Computed values

When FeAu2In in Pmmm is calculated with LDA, the orbital magnetic moment μL of the most magnetic species is 0.062 μB, the Hill-averaged Poisson ratio is 0.375, the longitudinal acoustic velocity (polycrystalline average) is 3.811 km/s, the S-wave velocity of the polycrystalline material is 1.705 km/s and the Debye temperature from elastic constants is 227.3 K.